First-principles data

Li2C2O2N8·4H2O in P-1
functional: r2SCAN+rVV10
mean electron effective mass: 5.20 electron masses

beta-MnTe2O5
functional: r2SCAN+U
lowest optical vibration at Γ: 30 cm⁻¹

PbMgF6 in R-3
functional: r²SCAN
static dielectric constant: 5.9

orthorhombic LiZnCl3 in Cmc21, ultrathin sheet, 3-layer
functional: HSE06+D3(BJ)
calculated smallest direct gap: 6.044 eV

orthorhombic cuprous oxide in Imma
functional: r²SCAN
interband ε2 (0.5 eV): 3.9
interband ε2 (0.75 eV): 3.6
interband ε2 (1 eV): 3.3
interband ε2 (1.25 eV): 3.1
interband ε2 (1.5 eV): 3.6
interband ε2 (2 eV): 4.0

monoclinic La2Mg3Ni2Ga in Cm
functional: r²SCAN
shear modulus: 29.4 GPa
Young's modulus: 75.9 GPa
Poisson ratio: 0.29
density: 5.28 g/cm³
hydrostatic bulk modulus: 59.5 GPa
universal anisotropy index: 1.1

orthorhombic YIrB4 in Pbam
functional: r²SCAN
resistivity times mean free path along worst axis: 35.2 ×10⁻¹⁶ Ω m²

monoclinic Ni3Sn4 in C2/m, (100) face, top layer half a layer of Ni, then Sn
functional: r²SCAN
outer atoms move out from slab middle (Ni): -0.35 Å

tetragonal YTaSi in P4/nmm
functional: r²SCAN
site moments (Y): 0.22 μB
site moments (Ta): 0.03 μB

DyP in Fm-3m, electrons
functional: r2SCAN + spin-orbit coupling
remark: The undoped crystal's own electrons and holes change the coefficient by 10 μV/K or more up to 10²⁰ per cm³ at 300 K, up to 10²⁰ at 600 K and up to 10²¹ at 900 K, and the second set's often at heavier doping and lower temperature too. Those values hang on the overlap, and on giving electrons and holes the same relaxation time. r2SCAN can close a real gap. In the DFT code and without spin-orbit coupling, HSE06 gives these bands no gap
Seebeck coefficient at 600 K (doping 1e+18 per cm³): -9 μV/K
Seebeck coefficient at 600 K (doping 1e+19 per cm³): -9 μV/K
Seebeck coefficient at 600 K (doping 1e+20 per cm³): -11 μV/K
Seebeck coefficient at 600 K (doping 1e+21 per cm³): -27 μV/K

defect antifluorite Li6CoO4
functional: r2SCAN+U and HSE06
highest polar longitudinal frequency: 747 cm-1

trigonal Hf3Ti2W3C4 in P3m1, W_Hf^{×} center (site 2 of 3), periodic cell with 48 atoms
functional: HSE
remark: doubtful: the cells may differ in a second way, such as a distortion that only some of them made, so their differences needn't come from the stated change
density of states within about 0.4 eV of the Fermi level: 0.460 states/eV per atom

PdAu2O4 in P4/ncc
functional: r²SCAN
electrons per atom (filled shells, Pd 4d): 8.4
band centre from the Fermi level (filled shells, Pd 4d): -3.18 eV
electrons per atom (filled shells, Au 5d): 8.8
band centre from the Fermi level (filled shells, Au 5d): -4.75 eV
electrons per atom (filled shells, O 2p): 4.9
band centre from the Fermi level (filled shells, O 2p): -4.58 eV

triclinic C24H32CdN4O14S2 in P-1
functional: r2SCAN+rVV10
elastic constant (C11): 25.7 GPa
elastic constant (C12): 21.0 GPa
elastic constant (C13): 14.7 GPa
elastic constant (C22): 52.7 GPa
elastic constant (C23): 23.1 GPa
elastic constant (C33): 22.1 GPa

orthorhombic BaMg2S3 in Immm
functional: r²SCAN
mean longitudinal polar phonon: 35 meV

orthorhombic BaY2NiO5 in Immm
functional: r²SCAN
mean field temperature: 270 K
Curie Weiss temperature: -256 K

rhombohedral Mg3B2 in R-3m
functional: r2SCAN+rVV10
volume: 14.5 Å³ per atom

SnZrI5Cl in P1
functional: GGA-PBEsol
mean electronic relative permittivity: 7.749
long-wavelength refractive index (mean over directions): 2.784

monoclinic Rb2Re3Se6 in C2/c
functional: r2SCAN + spin-orbit coupling
valence spin splitting: 0.00 meV
valence spin splitting coefficient α: 0.00 eV Å
conduction spin splitting: 0.00 meV
conduction spin splitting coefficient α: 0.00 eV Å

hexagonal Tb3WO6(BO3) in P63, at T = 300 K
functional: r²SCAN
cubic forces at classical thermal displacements percent of harmonic: 14
four phonon percent of heat carrying phonons scattering: 5
tunnelling percent of conductivity: 14

NbRhAs in Pnma
functional: r²SCAN
unscreened plasma energy of free electrons: 2.82 eV
least unscreened plasma energy over polarisations: 2.74 eV
lowest plasmon: 22.05 eV
sunlight absorbed by an opaque piece: 46 %
daylight through a 10 nm film: 19 %
width of hyperbolic range: 0.00 eV

rhombohedral Cu3NbTe3Se in R3m
functional: HSE
calculated band gap: 1.47 eV

cubic lead sulfide (100)/tetragonal Cu2CdGeTe4(001) interface
functional: r2SCAN+rVV10
work of separation: 0.54 J/m²
shortest distance across: 2.27 Å

tetragonal Rh3ZnAl2 in P4/mmm
functional: r²SCAN
net magnetic moment: 0.00 μB per atom